Calculated properties

We ran r2SCAN+rVV10 shifted to the HSE06 gap on C12H22Cl2MgN10O6 (P-1) and found that its onset of direct absorption at 1 per μm is 4.04 eV, its calculated onset above band gap is 0.09 eV, its onset of direct absorption at 10 per μm is 4.13 eV, its direct absorption at 589 nm is 0.00 per μm and its efficiency of an ideal solar cell 0.5 μm thick by direct absorption is 0.0 %.
We ran r2SCAN shifted to the HSE06 gap on Ba3LaInO6 (R-3c) and found that its onset of direct absorption at 1 per μm is 4.80 eV, its calculated onset above band gap is 0.24 eV, its onset of direct absorption at 10 per μm is 5.17 eV, its direct absorption at 589 nm is 0.00 per μm and its efficiency of an ideal solar cell 0.5 μm thick by direct absorption is 0.0 %.
We ran r2SCAN shifted to the HSE06 gap on KBaVO4 (Pnma) and found that its onset of direct absorption at 1 per μm is 5.65 eV, its calculated onset above band gap is 0.01 eV, its onset of direct absorption at 10 per μm is 5.73 eV, its direct absorption at 589 nm is 0.00 per μm and its efficiency of an ideal solar cell 0.5 μm thick by direct absorption is 0.0 %.
When C22H22CoN8O6S2 (P-1) is calculated with r2SCAN+rVV10 shifted to the HSE06 gap, the onset of direct absorption at 1 per μm is 4.81 eV, the calculated onset above band gap is 1.23 eV, the onset of direct absorption at 10 per μm is 5.12 eV, the direct absorption at 589 nm is 0.00 per μm and the efficiency of an ideal solar cell 0.5 μm thick by direct absorption is 0.1 %.
When InGaF4 (C2/m) is calculated with r2SCAN shifted to the HSE06 gap, the onset of direct absorption at 1 per μm is 3.84 eV, the calculated onset above band gap is 0.52 eV, the onset of direct absorption at 10 per μm is 3.97 eV, the direct absorption at 589 nm is 0.00 per μm and the efficiency of an ideal solar cell 0.5 μm thick by direct absorption is 0.2 %.
We ran r2SCAN shifted to the HSE06 gap on Ba2ZnGe2OS6 (P-421m) and found that its onset of direct absorption at 1 per μm is 3.51 eV, its calculated onset above band gap is 0.15 eV, its onset of direct absorption at 10 per μm is 4.39 eV, its direct absorption at 589 nm is 0.00 per μm and its efficiency of an ideal solar cell 0.5 μm thick by direct absorption is 1.2 %.
When Na2NiVF7 (Imma) is calculated with r2SCAN+U shifted to the HSE06 gap, the onset of direct absorption at 1 per μm is 5.45 eV, the calculated onset above band gap is 1.81 eV, the onset of direct absorption at 10 per μm is 5.52 eV, the direct absorption at 589 nm is 0.00 per μm and the efficiency of an ideal solar cell 0.5 μm thick by direct absorption is 0.1 %.
We ran r2SCAN+U shifted to the HSE06 gap on V4OF11 (P1) and found that its onset of direct absorption at 1 per μm is 2.97 eV, its calculated onset above band gap is 0.21 eV, its onset of direct absorption at 10 per μm is 3.21 eV, its direct absorption at 589 nm is 0.00 per μm and its efficiency of an ideal solar cell 0.5 μm thick by direct absorption is 5.2 %.